First-principles data

* BaP (P6̄2m): PBEsol calculated band gap 0.51 eV